DFT results

PtCoO2 (space group R-3m) by OFR2 → D(E) averaged from about 0.4 eV below to about 0.4 eV above EF 0.226 states/eV per atom
SrPdPt₃Ag (space group #160) by r2SCAN+SOC → D(E) averaged from about 0.4 eV below to about 0.4 eV above EF 0.544 states/eV per atom, mixing energy relative to SrPd₄Ag and SrPt₄Ag in the F-43m structure -3.673 meV/atom
AlCrRh₄Ga₂ (space group #123) by r2SCAN meta-GGA → D(E) averaged from about 0.4 eV below to about 0.4 eV above EF 0.454 states/eV per atom, G_VRH 92.75 GPa, isotropic Young's modulus in the Voigt–Reuss–Hill (VRH) scheme 242.3 GPa, max. atomic spin moment ms 3.125 Bohr magnetons, ν_VRH 0.306, longitudinal wave velocity of the polycrystalline aggregate 5.853 km/s
TiTaPtAl₃ (space group #38), iridium atom occupying a platinum lattice site, sublattice concentration 1/6 by r2SCAN meta-GGA → D(E) averaged from about 0.4 eV below to about 0.4 eV above EF 0.476 states/eV per atom
AuAl (space group I4/mcm), Si substituting for Al, 1 in 16 by HSE06 hybrid DFT → D(E) averaged from about 0.4 eV below to about 0.4 eV above EF 0.213 states/eV per atom
PtPdNi₂ (space group #166), cobalt atom occupying a nickel lattice site (next to 9 Ni and 3 Pd), with 6.25% cobalt by AM05 → D(E) averaged from about 0.4 eV below to about 0.4 eV above EF 1.495 states/eV per atom, spin polarisation of the electronic states near the Fermi level -45.44 %, cell spin magnetic moment 14.17 Bohr magnetons, max. atomic spin moment ms 1.934 Bohr magnetons
FeNi₉Cu₂ (space group #123) by PBEsol+SOC → D(E) averaged from about 0.4 eV below to about 0.4 eV above EF 1.201 states/eV per atom, max. atomic spin moment ms 2.752 Bohr magnetons, maximum on-site orbital magnetic moment (absolute value) 0.054 Bohr magnetons
LaFe2Ga (space group P63/mmc), spins ferromagnetic by r2SCAN meta-GGA → D(E) averaged from about 0.4 eV below to about 0.4 eV above EF 0.725 states/eV per atom, spin polarisation of the electronic states near the Fermi level -16.96 %, max. atomic spin moment ms 2.583 Bohr magnetons
Ir₄NbSn₇ (space group #227), distant pair by optB88-vdW (remark: doubtful) → D(E) averaged from about 0.4 eV below to about 0.4 eV above EF 0.456 states/eV per atom
Ti₅NbRu₆ (space group #71) by r2SCAN+D3(BJ) → D(E) averaged from about 0.4 eV below to about 0.4 eV above EF 0.391 states/eV per atom
Si7C (space group Pm), As substituting for Si (site 2 of 7), 1 in 28 by GGA-PBEsol → D(E) averaged from about 0.4 eV below to about 0.4 eV above EF 0.157 states/eV per atom
Ag₂PbSTe₂ (space group #36), lattice parameters set to Ag₂GeSTe₂ values by MS2 → D(E) averaged from about 0.4 eV below to about 0.4 eV above EF 0.415 states/eV per atom